Simulation summary

## Zn4V2O9 (P21)
r2SCAN results
clamped-ion dielectric permittivity ε(∞): 4.27
phonon contribution to the static permittivity: 8.54
refractive index (RI): 2.07
linear birefringence: 0.048
normal-incidence reflectivity from ε∞: 0.121
αel: 22.5 Å³ per formula unit